First-principles data

## Mg-Ni compound Mg₄Ni (space group I4/m), (100) slab, Mg-terminated, with Mg beneath
r²SCAN results
surface energy σ: 0.9 J/m^2

## Cs₃VO₈C (space group Cm)
r²SCAN results
mass-specific isochoric heat capacity at 298 K: 0.405 J/(g K)

## Au7P10I (space group P-31m), electrons
r²SCAN+SOC results
remark: The undoped crystal's own electrons and holes change the coefficient by 10 μV/K or more up to 10¹⁸ per cm³ at 600 K and up to 10¹⁹ at 900 K, and the second set's often at heavier doping and lower temperature too. Those values hang on the gap, and on giving electrons and holes the same relaxation time. r2SCAN usually makes a gap too narrow. HSE06 gives these bands a gap of 0.83 eV
900 K Seebeck coefficient when doped to 1e+18 carriers per cubic centimeter: -198 μV K⁻¹
900 K Seebeck coefficient when doped to 1e+19 carriers per cubic centimeter: -295 μV K⁻¹
900 K Seebeck coefficient when doped to 1e+20 carriers per cubic centimeter: -174 μV K⁻¹

## zirconium titanium vanadium oxide (Zr₂Ti₃VO₂) (space group Imm2)
r²SCAN results
bulk elastic modulus: 161 GPa

## Cs2AgCrBr6 (space group Fm-3m)
r²SCAN+SOC results
orbital moment of Ag for c-axis magnetisation: 0.003 μ_B
orbital moment of Cr for c-axis magnetisation: 0.009 μ_B
orbital moment μ_L of Ag for spins parallel to the a axis: 0.000 μ_B
orbital moment μ_L of Cr for spins parallel to the a axis: 0.009 μ_B

## NaGdMg₂B₈F₃₂ (space group C2/m)
r²SCAN+rVV10 results
ΔH_f: -3.3 eV atom⁻¹

## rubidium potassium thallium iodide (Rb₃KTl₂I₆) (space group C2/m)
r²SCAN+rVV10 results
average net Bader charge per Rb atom: 0.82 e
average net Bader charge per K atom: 0.83 e
average net Bader charge per Tl atom: 0.60 e
average net Bader charge per I atom: -0.75 e

## Bi₃Li₃Te₂O₁₂ (space group Ia-3d)
r²SCAN results
modulus of rigidity (G): 50 GPa
Young's modulus of elasticity: 131 GPa